At the r2SCAN level, Al10CaMn2 in Cmcm shows an elastic constant C11 of 172 GPa, an elastic constant C12 of 35.4 GPa, an elastic constant C13 of 40.6 GPa, an elastic constant C22 of 189 GPa, an elastic constant C23 of 33.8 GPa and an elastic constant C33 of 157 GPa.
At the r2SCAN+rVV10 level, AsK2Tl in P2_1/m shows a dNN(Tl–As) of 2.81 Å and a dNN(K–As) of 3.37 Å.